DFT results

formula, symmetry, system, functional, remark, net moment [μB/atom]
CrPd4Ag intermetallic, "Pmmm, orthorhombic", -, r2SCAN meta-GGA, -, 0.0
FeRhPtAu5, Pmm2, -, r2SCAN meta-GGA, -, 0.6
CoCu5 intermetallic, "P4/mmm, tetragonal", +0.75% [001] uniaxial strain, r2SCAN meta-GGA, -, 0.3
Zn3Te2Se, Cc, -, HSE06 hybrid DFT, -, 0.0
As4 Ga2 Ge1 Zn1, "I-42m, tetragonal", -, r2SCAN meta-GGA, -, 0.0
Rb3TiCl6, C2/c, -, r2SCAN+U+rVV10, -, 0.1
Mn3FeAu2C2 (manganese iron gold carbide), "Pm, monoclinic", -, r2SCAN meta-GGA, -, 1.3
NaLiAl2TiSi3O12, P21, -, r2SCAN meta-GGA, -, 0.0
Y3GaO6, Cmc21, -, r2SCAN+rVV10, -, 0.0
La3Al2Sn3 intermetallic, "Cmcm, orthorhombic", -, r2SCAN meta-GGA, -, 0.1
B2 Cu2 S3 Te1, "C2, monoclinic", -, r2SCAN meta-GGA, -, 0.0
β-PbO2, P42/mnm, -, r2SCAN+rVV10, -, 0.0
WNb2Cr2N5 (tungsten niobium chromium nitride), "Imm2, orthorhombic", -, optB88-vdW, -, 0.4
Sc9B (scandium boride), "P-3m1, trigonal", -, r2SCAN meta-GGA, the magnetic order is undecided, 0.5
Sr2MnRh4Ge3 (strontium manganese rhodium germanide), "P-4m2, tetragonal", -, r2SCAN meta-GGA, -, 0.0
manganese bismuth selenide (Bi2MnSe4), "C2/m, monoclinic", -, r2SCAN+rVV10, -, 0.0
K3Pt2O6 (potassium platinum oxide), "R-3, rhombohedral", -, r2SCAN meta-GGA, -, 0.1
Ce2FeGe4, Amm2, -, DFT (PBEsol), -, 0.1
Hf2Co6B (hafnium cobalt boride), "P4/mmm, tetragonal", -, r2SCAN meta-GGA, -, 0.3
PrMnSi (praseodymium manganese silicide), "P4/nmm, tetragonal", -, r2SCAN meta-GGA, 4f moments left out, 0.0
LiSi2As3, Cmc21, -, r2SCANh, -, 0.0
Fe2Co2Al intermetallic, "R-3m, rhombohedral", -, r2SCAN meta-GGA, -, 1.7
SrMnZrN3 (strontium manganese zirconium nitride), "P21/m, monoclinic", -, r2SCAN meta-GGA, -, 0.0
KScPuBr6 (potassium scandium plutonium bromide), "P-31c, trigonal", -, r2SCAN+U, -, 0.7
F1 Na2 S2 V1, "C2/m, monoclinic", 16 GPa, DFT (PBEsol), -, 0.0
N4 Si1 Sn1 Zn2, "Pc, monoclinic", -, r2SCAN meta-GGA, -, 0.0
UAu4Al intermetallic, "F-43m, cubic", -, DFT (PBEsol), -, 0.5
Mn2Cu9Sb, P4/mmm, at 3 GPa, PBEsol+SOC, -, 0.7
Mn2SnF8, C2/m, -, r2SCAN+U, -, 0.0
TaIrNi2, P4/mmm, on the lattice of TaCoNi2, BLYP, -, 0.0
RuAlCl6 (ruthenium aluminum chloride), "R-3m, rhombohedral", -2% [0001] uniaxial strain, DFT-LDA, not the ground state, 0.0
Y2ScMg intermetallic, "Imm2, orthorhombic", -, r2SCAN meta-GGA, -, 0.0